Task: estimate the MACE-MPA-0 (machine-learned potential) result for rock-salt hafnium monoboride.
Answer: unit-cell volume 114.6 Å³ and number of atoms in the cell 8

Task: estimate the r2SCAN+rVV10 result for Ba2InSbO6 (Fm-3m).
Answer: unit cell volume (Z = 4) 564.4 Å³

Task: estimate the r2SCAN result for GaAlNiY (Cmc2₁, no. 36).
Answer: volume of the unit cell (16 atoms) 278.8 Å³ and volume per atom 17.42 Å³

Q: What does PET-OMat-S+D3(BJ) (machine-learned potential) give for In2Ga3P2Sb3 (Cm)?
A: The unit cell volume is 543.4 Å³ and the number of formula units Z is 2.

Q: What does r2SCAN+rVV10 give for Sr₃SiO (Imma, no. 74)?
A: The volume of the unit cell (Z = 4) is 505.6 Å³.

Q: What does PBEsol give for 15R-zinc(II) sulfide?
A: The conventional cell volume (hexagonal axes, 30 atoms) is 577.2 Å³.

Q: What does r2SCAN give for Mo₃HgY₄O₁₆ (P2/c, no. 13)?
A: The conventional cell volume is 621.6 Å³ and the number of atoms in the cell is 48.

Q: What does r2SCAN+U give for PdMnTl₂Cl₆ (R32, no. 155)?
A: The cell volume (hexagonal axes, Z = 6) is 1484 Å³.

Task: estimate the r2SCAN result for Ta5N3 (P63/mmc).
Answer: conventional cell volume (16 atoms) 204.2 Å³ and volume per atom 12.76 Å³

Q: What does r2SCAN give for ZrSe2 (P21/c)?
A: The conventional cell volume is 286.0 Å³ and the number of atoms in the cell is 12.

Q: What does r2SCAN give for HgCdTe2 (R3m)?
A: The cell volume (hexagonal axes, 12 atoms) is 424.4 Å³.

Task: estimate the PBEsol result for Zr2HfWN4 (C2/m).
Answer: unit-cell volume (Z = 2) 178.7 Å³

Task: estimate the Stillinger-Weber (force field) result for CdZnSSe (Pmc21).
Answer: conventional cell volume (8 atoms) 189.7 Å³

Task: estimate the PBEsol result for La₂S₂Po (C2/m, no. 12).
Answer: cell volume V 299.7 Å³ and number of atoms in the cell 10

Task: estimate the r2SCAN result for PdLi₃H₇ (Cm, no. 8).
Answer: cell volume V 210.3 Å³ and number of formula units Z 2

Q: What does PET-OMAD-S+D3(BJ) (machine-learned potential) give for ordered Hf₀.₅Ti₀.₅S₂ (P2/m, no. 10)?
A: The volume of the conventional unit cell (12 atoms) is 225.9 Å³ and the volume per atom is 18.83 Å³.

Task: estimate the optB86b-vdW result for AlGa₂NSb₂ (Imm2, no. 44).
Answer: cell volume V 257.3 Å³ and number of atoms in the cell 12

Task: estimate the HSE06 result for CuNb₂O₆ (copper(II) niobate) (P1̄, no. 2) (remark: not the ground state).
Answer: volume of the conventional unit cell (9 atoms) 112.3 Å³

Task: estimate the PBEsol result for Ti₃WO₈ (Cmmm, no. 65).
Answer: unit-cell volume 255.0 Å³ and number of atoms in the cell 24

Q: What does r2SCAN give for hexagonal tantalum heminitride (P3̄1m, no. 162)?
A: The cell volume V (Z = 3) is 119.5 Å³.

Task: estimate the PBE+D3(BJ) result for InTe (indium(II) telluride) (R3m, no. 160).
Answer: volume of the unit cell (hexagonal axes, Z = 6) 417.0 Å³

Task: estimate the GFN1-xTB (tight binding) result for Ga₆P₃SbAs₂ (Pm, no. 6).
Answer: cell volume (Z = 1) 287.1 Å³ and volume per atom 23.93 Å³

Task: estimate the r2SCAN result for α-AgSbS2 (C2/c).
Answer: unit cell volume (32 atoms) 777.0 Å³ and volume per atom 24.28 Å³

Q: What does HSE06 give for InZnSrGe₂ (Imm2, no. 44)?
A: The unit cell volume (Z = 2) is 232.6 Å³.

Q: What does AM05 give for Ga₄Pt₆CaSr (P6/mmm, no. 191)?
A: The volume of the unit cell is 213.0 Å³ and the number of formula units Z is 1.

Q: What does r2SCAN give for FeY₆As₂ (Pmc2₁, no. 26)?
A: The unit cell volume (18 atoms) is 453.4 Å³.

Task: estimate the r2SCAN result for MgTeO₄ (P2/c, no. 13).
Answer: volume of the unit cell 132.1 Å³, number of formula units Z 2 and volume per atom 11.01 Å³

Q: What does r2SCAN+rVV10 give for SrY2Te4 (R-3m)?
A: The volume of the unit cell (hexagonal axes, 21 atoms) is 740.0 Å³.

Q: What does r2SCAN give for Ba3(PO4)2 (R-3m)?
A: The conventional cell volume (hexagonal axes, Z = 3) is 574.5 Å³ and the volume per atom is 14.73 Å³.

Q: What does HSE12+SOC give for rock-salt indium mononitride?
A: The unit cell volume is 98.97 Å³ and the number of formula units Z is 4.

Q: What does SG4 give for Al₂Pt₂Lu (P4/nmm, no. 129)?
A: The unit cell volume is 175.5 Å³, the number of atoms in the cell is 10 and the volume per atom is 17.55 Å³.

Task: estimate the SG4 result for Al₂In₃AsN₂P₂ (Cm, no. 8).
Answer: cell volume 379.0 Å³ and number of atoms in the cell 20